We ran DFT (r2SCAN) on Mg2Ni2Al3 (space group #12) and found that its volume of the conventional unit cell is 215.9 Å³ and its number of atoms in the cell is 14. We ran RPBE on RuMnO4 (space group #65) (remark: doubtful) and found that its volume of the conventional unit cell is 124.3 Å³, its number of formula units Z is 2 and its volume per atom is 10.35 Å³. We ran PBE+D3(BJ) on In2SeS (space group R3m) and found that its volume of the conventional unit cell (hexagonal axes, 12 atoms) is 329.2 Å³. We ran SevenNet-0 (machine-learned potential) on BaRh2Ga3 (space group #191) and found that its volume of the conventional unit cell (Z = 1) is 118.6 Å³. When Ti4MoWNi2 (space group #123) is calculated with DFT (PBEsol), the volume of the conventional unit cell is 114.6 Å³, the number of formula units Z is 1 and the volume per atom is 14.32 Å³. When NaBaZrBiO6 (space group #216) is calculated with DFT (PBE), the volume of the conventional unit cell is 605.1 Å³, the number of formula units Z is 4 and the volume per atom is 15.13 Å³. When Sc5ZrN4 (space group #8) is calculated with DFT (r2SCAN), the volume of the conventional unit cell is 282.6 Å³ and the number of atoms in the cell is 20. When NaTlSeTe (space group #24) is calculated with DFT (r2SCAN), the volume of the conventional unit cell is 568.2 Å³, the number of atoms in the cell is 16 and the volume per atom is 35.51 Å³.